Ta3VO10 (Amm2); PET-OMat-S (machine-learned potential); conventional cell volume 472.5 Å³; number of atoms in the cell 28; volume per atom 16.87 Å³
BaSrGe4Sb4 (P2/m); LDA; volume of the conventional unit cell 274.3 Å³; number of formula units Z 1; volume per atom 27.43 Å³
In4PAs2Sb (P-42m); SCAN+rVV10; unit-cell volume (8 atoms) 230.7 Å³
Bi2SeS2 (R-3m, #166); HSE06; cell volume V (hexagonal axes, 15 atoms) 449.1 Å³
ZnRh6Fe5 (Immm, #71); r²SCAN; conventional cell volume (Z = 2) 321.4 Å³
NbGe (P213, #198); r²SCAN; unit cell volume (8 atoms) 135.5 Å³
NbMg2O3 (C2/m, #12); r²SCAN; volume of the unit cell (Z = 2) 119.3 Å³
VTiSi4 (F222); r²SCAN; unit cell volume (Z = 4) 317.2 Å³
TaLu2Ca2N5 (C2, #5); r²SCAN; conventional cell volume (20 atoms) 266.4 Å³; volume per atom 13.32 Å³
Sn4Fe3Mn (R3, #146); PBEsol; unit cell volume (hexagonal axes, 24 atoms) 378.4 Å³
BaAlGaB2O7 (R3); PBEsol+D3(BJ); volume of the conventional unit cell (hexagonal axes) 542.6 Å³; number of atoms in the cell 36; volume per atom 15.07 Å³
SnSr2As2 (P4/mbm, #127); r2SCAN+rVV10; unit cell volume 274.3 Å³; number of formula units Z 2